MS-B86bl predicts that Cu2HfY [P4/mmm] has a unit cell volume of 75.09 Å³, a number of formula units Z of 1 and a volume per atom of 18.77 Å³.
DFT-r2SCAN predicts that BCFe6 [Pmc2_1] has a cell volume V of 155.7 Å³ and a number of atoms in the cell of 16.
vdW-DF-C09 gives B2NSb [P-6m2] a volume of the conventional unit cell (4 atoms) of 59.26 Å³.
r²SCAN+rVV10 gives K3MoO5 [I4/m] a unit-cell volume of 680.0 Å³, a number of formula units Z of 4 and a volume per atom of 18.89 Å³.
DFT-PBEsol predicts that cubic ZrO2 [Fm-3m] has a unit-cell volume (Z = 4) of 129.9 Å³.
DFT-r2SCAN gives Ga3N3Na2 [P3m1] a cell volume of 248.3 Å³, a number of atoms in the cell of 16 and a volume per atom of 15.52 Å³.
DFT-r2SCAN predicts that Fe13Si2 [P-1] has a cell volume of 172.9 Å³ and a number of atoms in the cell of 15.
DFT-r2SCAN gives Li2S6TiV2 [C2/m] a conventional cell volume of 378.0 Å³ and a number of atoms in the cell of 22.
DFT-r2SCAN predicts that Nb3W4Mo [I4/mmm] has a cell volume (32 atoms) of 529.6 Å³.
DFT-r2SCAN predicts that MgMoBr6 [R-3] has a unit-cell volume (hexagonal axes) of 656.9 Å³ and a number of atoms in the cell of 24.
PBE+D3 gives α-P4S3 [Pnma] a unit cell volume of 1296 Å³ and a number of atoms in the cell of 56.
DFT-r2SCAN gives Sb6Sn5 [P4/nmm] a unit cell volume of 653.8 Å³ and a number of formula units Z of 2.
DFT-r2SCAN predicts that RhSi2Y2 [C2/m] has a unit cell volume (Z = 4) of 392.6 Å³.
DFT-r2SCAN predicts that Y2Rh2Hg3Zn5 [Pm] has a conventional cell volume of 210.4 Å³ and a number of formula units Z of 1.
r²SCAN+U gives CaMnP2O7 [P-1] a unit cell volume (Z = 2) of 260.5 Å³ and a volume per atom of 11.84 Å³.
DFT (LDA) gives KO3Sb [R-3] a cell volume (hexagonal axes) of 452.3 Å³ and a number of formula units Z of 6.
HSE12 predicts that Ge7Sn [P-4m2] has a unit cell volume of 193.4 Å³ and a number of formula units Z of 1.
DFT-PBEsol predicts that N2PV6 [P-31m] has a volume of the conventional unit cell of 104.6 Å³ and a number of formula units Z of 1.
PET-OMat-S (machine-learned potential) predicts that Al3V3As8 [R3] has a cell volume V (hexagonal axes, Z = 3) of 1065 Å³.
DFT-r2SCAN gives C5Hf6 [C2/m] a conventional cell volume (22 atoms) of 300.3 Å³ and a volume per atom of 13.65 Å³.
r²SCAN-L predicts that Ru2TiSi [Fm-3m] has a unit cell volume of 214.1 Å³ and a number of atoms in the cell of 16.
DFT-r2SCAN predicts that BiLi2NbO6 [Fm-3m] has a conventional cell volume (40 atoms) of 516.9 Å³.
vdW-DF predicts that C4H8N2O4 [C2/m] has a cell volume of 348.9 Å³, a number of atoms in the cell of 36 and a volume per atom of 9.691 Å³.
DFT-PBEsol predicts that AlRh [I4_1/amd] has a volume of the unit cell (8 atoms) of 109.1 Å³ and a volume per atom of 13.63 Å³.